HSE12s gives CoRu3 (C2/m) a volume of the unit cell (8 atoms) of 100.2 Å³. PBEsol gives VRh$_{3}$ (Pm-3m) a volume of the unit cell (Z = 1) of 53.42 Å³ and a volume per atom of 13.36 Å³. PET-OMat-S (machine-learned potential) predicts that CrRu$_{5}$ (Cmmm) has a volume of the unit cell of 162.4 Å³, a number of formula units Z of 2 and a volume per atom of 13.53 Å³. PBE0 gives AuSe (C2/m) a volume of the unit cell of 221.6 Å³, a number of atoms in the cell of 8 and a volume per atom of 27.70 Å³. MACE-MPA-0 (machine-learned potential) predicts that Mg$_{4}$Sn$_{3}$ (Immm) has a volume of the unit cell of 333.8 Å³ and a number of atoms in the cell of 14. SevenNet-l3i5 (machine-learned potential) gives HfCo$_{4}$Zn (F-43m) a volume of the unit cell of 304.1 Å³, a number of atoms in the cell of 24 and a volume per atom of 12.67 Å³. GFN1-xTB (tight binding) predicts that C$_{2}$Ge$_{5}$Si$_{5}$ (P3m1) has a volume of the unit cell of 232.1 Å³ and a number of formula units Z of 1. HSE06 gives BeO (P4$_{2}$/mnm) a volume of the unit cell (8 atoms) of 56.71 Å³. r2SCAN gives Sr4Sn3Si (Pmm2) a volume of the unit cell of 265.3 Å³ and a number of formula units Z of 1. r2SCAN predicts that CuAu-ordered InGaSb2 (P-4m2) has a volume of the unit cell of 128.0 Å³ and a number of formula units Z of 1. LDA predicts that Mg$_{2}$ScPb (P4/mmm) has a volume of the unit cell (Z = 1) of 86.08 Å³. PBEsol gives Ga$_{2}$AlN$_{2}$P (Imm2) a volume of the unit cell (12 atoms) of 164.2 Å³ and a volume per atom of 13.68 Å³.